DFT results

- Y3Co2Ge4 (space group C2/m): r2SCAN meta-GGA magnetic moment 0.00 μB/formula unit
- Ni2RhCu (space group P4/mmm): r2SCAN meta-GGA (remark: the magnetic order is undecided) net magnetic moment 2.3 μB/formula unit
- TiVPt2Se8 (space group P2/m): rVV10 (remark: another spin order may be lower) magnetic moment 1.15 μB/formula unit
- CsCuZn12Al2 (space group P-62m): r²SCAN+rVV10 net magnetic moment 0.00 μB per formula unit
- Co4NiIn5 (space group P4/mmm): r2SCAN meta-GGA (remark: other calculations of this phase find no net moment) magnetic moment 3.41 μB per formula unit
- Mo12C (space group P4/nmm): r2SCAN meta-GGA net magnetic moment per f.u. 0.00 μB
- tetragonal Fe2B: vdW-DF-cx total spin moment per formula unit 3.67 μB
- Ti3In5 (space group P21/m): r2SCAN meta-GGA net magnetic moment 0.00 μB per formula unit
- SiAsPS6 (space group Cc): r²SCAN+rVV10 total magnetic moment 0.00 μB per formula unit
- GdNbRu2 (space group Fm-3m): r2SCAN meta-GGA total magnetic moment 6.98 μB/formula unit
- Ta5W17GaTe (space group I4mm): r2SCAN meta-GGA net magnetic moment 0.00 μB per formula unit
- YSeCl7 (space group R3): r²SCAN+D4 magnetic moment 0.00 μB per formula unit
- ZnIn2SnSb4 (space group I-42m): HSE06+D3 magnetic moment 0.00 μB per formula unit
- Ni3Pd4Cu (space group P4mm): r2SCAN meta-GGA (remark: the magnetic order is undecided) total spin moment per formula unit 3.14 μB
- Ba2SrGa2 (space group P-3m1): r2SCAN meta-GGA total magnetic moment 0.00 μB per formula unit
- Rb2Np3O8(TeO3)2 (space group P-1): r2SCAN meta-GGA net magnetic moment per f.u. 0.00 μB